{"compound": "La5NiSn2", "space_group": "Pbam", "system": "119Sn Mössbauer spectrum", "method": "r2SCAN", "Sn isomer shift relative to CaSnO3 or SnO2 [mm/s]": 1.87, "quadrupole splitting ΔE_Q of Sn [mm/s]": 0.51, "V_zz at the Sn nucleus [×10²¹ V/m²]": -5.39, "EFG asymmetry (Sn)": 0.94}
{"compound": "orthorhombic Pd4PtSn", "space_group": "Cmmm, No. 65", "system": "119Sn nuclear gamma resonance (NGR) spectrum", "method": "r2SCAN", "Sn isomer shift relative to CaSnO3 or SnO2 [mm/s]": 1.43, "quadrupole splitting ΔE_Q of Sn [mm/s]": 0.28, "V_zz at the Sn nucleus [×10²¹ V/m²]": -3.36, "EFG asymmetry (Sn)": 0.18}
{"compound": "monoclinic Ba6SnN2", "space_group": "C2/c, No. 15", "system": "119Sn nuclear gamma resonance (NGR) spectrum", "method": "r2SCAN+rVV10", "Sn isomer shift relative to CaSnO3 or SnO2 [mm/s]": 1.99, "quadrupole splitting ΔE_Q of Sn [mm/s]": -0.41, "V_zz at the Sn nucleus [×10²¹ V/m²]": 4.93, "EFG asymmetry (Sn)": 0.10}
{"compound": "monoclinic La2Ru2Sn", "space_group": "C2/c, No. 15", "system": "119Sn nuclear gamma resonance (NGR) spectrum", "method": "r2SCAN", "Sn isomer shift relative to CaSnO3 or SnO2 [mm/s]": 1.72, "quadrupole splitting ΔE_Q of Sn [mm/s]": 0.78, "V_zz at the Sn nucleus [×10²¹ V/m²]": -9.44, "EFG asymmetry (Sn)": 0.11}